Mg3As2 in Ia-3 by r2SCAN → Mg-projected mean phonon frequency 228 cm^-1, As-projected mean phonon frequency 150 cm^-1
K3Ni2F7 in I4/mmm by r²SCAN+U → K-projected mean phonon frequency 136 cm^-1, Ni-projected mean phonon frequency 242 cm^-1, F-projected mean phonon frequency 260 cm^-1